Formula	Space group	Case	Method	Remark	Result
CoLu2O14S2Te2	P-1	-	r2SCAN+U	-	energy above hull 0.0 meV/atom; density 5.31 g/cm³; formation energy with spin-orbit coupling -2.111 eV/atom
AsSbSr2Zn	Cmc2_1	-	r2SCAN+rVV10	-	formation energy -1.06 eV/atom
Sc3NiCu2Zn3	P-62m	-	r²SCAN	-	mean Bader basin volume (Sc) 11.4 Å³; mean Bader basin volume (Ni) 16.4 Å³; mean Bader basin volume (Cu) 20.4 Å³; mean Bader basin volume (Zn) 17.1 Å³
CdCr2Te3(100) surface	I-4m2	-	r2SCAN+rVV10	-	work function 4.95 eV
GeIrLa	I4_1md	-	r²SCAN	-	quadrupole coupling size (Ge) 42.5 MHz; highest NQR line (Ge) 6.89 MHz
rock-salt AmP	-	-	r²SCAN	-	states at the Fermi level 1.26 per eV per atom
niobium nitride (100) (Fm-3m) on GST(0001) (P-3m1)	-	-	r2SCAN+rVV10	-	shortest distance across 3.07 Å; interface dipole -0.87 eV
Al8GeIr2	C2/m	-	r²SCAN	-	nearest neighbours (Al–Al) 2.40 Å; nearest neighbours (Ir–Al) 2.54 Å; nearest neighbours (Al–Ge) 2.56 Å
Pd5Zn2	C2/c	-	r²SCAN	-	formation energy -0.38 eV/atom
CsCl2	I4/mmm	-1.5% uniaxial strain along [100]	r²SCAN	-	energy relative to the unstrained cell 0.304 meV/atom; uniaxial stress, positive in tension -0.160 GPa
Ca4PI5	C2/m	-	r2SCAN+rVV10	-	energy above hull 9 meV/atom; cohesive energy 3.74 eV/atom; density 3.91 g/cm³; formation energy with spin-orbit coupling -1.761 eV/atom
BiSe2	C2/m	-	r2SCAN+rVV10	-	distance to the next valence band 0.04 eV
KPt2S3	R-3m	chlorine replacing sulfur	HSE06	-	transition level above valence band (+1/0) 1.13 eV; transition level below conduction band (+1/0) 0.98 eV; transition level above valence band (0/-1) 1.79 eV; transition level below conduction band (0/-1) 0.32 eV
F2NNb	P-3m1	-	r2SCAN+rVV10	-	magnetic moment 0.00 μB/atom
AlBa2FO3	P4/nmm	-	r²SCAN	-	electrons per atom (filled shells, F 2p) 5.8; band centre from the valence band top (filled shells, F 2p) -4.49 eV
zinc metatitanate (0001) (R-3)/tungsten disulfide (0001) (P6_3/mmc) interface	-	-	r2SCAN+rVV10 with HSE06 band edges	-	valence offset (film less substrate) -0.738 eV; conduction offset (film less substrate) 2.52 eV
pyrite-type S2Zn	-	electrons as charge carriers	r2SCAN + SOC	-	Seebeck coefficient at 600 K (doping 1e+18 per cm³) -695 μV/K; Seebeck coefficient at 600 K (doping 1e+19 per cm³) -497 μV/K; Seebeck coefficient at 600 K (doping 1e+20 per cm³) -302 μV/K; Seebeck coefficient at 600 K (doping 1e+21 per cm³) -127 μV/K
B6Co19Nd5	P6/mmm	-	r²SCAN	-	interband ε2 (3 eV) 16; interband ε2 (5 eV) 7.4
HfO2	P42/nmc	O vacancy	DD-RSH-CAM	further charges may be stable	transition level above valence band (+2/0) 5.30 eV; transition level below conduction band (+2/0) 2.10 eV
AsCaLaS	R3m	-	LDA	-	volume 25.1 Å³/atom
BaAu2O4(112) (I4_1/a) on nickel fluoride (110) (P4_2/mnm)	-	-	r2SCAN+rVV10	-	shortest distance across 1.88 Å
AuGeS3Y	Cmcm	-	r²SCAN	-	volume 22.8 Å³/atom
Cl4Pa(100) surface	I4_1/amd	Cl termination above PaCl2	r2SCAN+rVV10	-	filled surface states above valence top 0.42 eV; empty surface states below conduction bottom 0.11 eV; tensile surface stress averaged over directions -0.3 N/m
B2GeRh5Zn2	P4/mbm	-	r²SCAN	-	reflectance (450 nm) 46 %; reflectance (550 nm) 49 %; reflectance (633 nm) 51 %; reflectance (650 nm) 51 %